compound; space group; method; volume-specific absorption cross-section σ_abs/V of a small sphere in H₂O (400–700 nm) [μm²/μm³]; volume-specific absorption cross-section σ_abs/V of a small sphere in H₂O (700–1350 nm) [μm²/μm³]
B1 Mg1 Ni4; P6/mmm; r2SCAN; 19; 5.1
Ca2 Pt5 Si3; Ibam; r2SCAN; 22; 5.7
NdPt4In; F-43m; r2SCAN; 13; 4.5
Fe3 Mg1 O12 Sr4; Im-3m; r2SCAN+U; 15; 15
TaNbVRu; F-43m; r2SCAN; 9.6; 3.3
Mg5Pd6Sb; Cmmm; r2SCAN; 29; 4.0
Bi1 Ca3 P1; P2/m; r2SCAN+rVV10; 8.5; 1.1
La2Ni4RhSi3; P-4m2; r2SCAN; 19; 6.0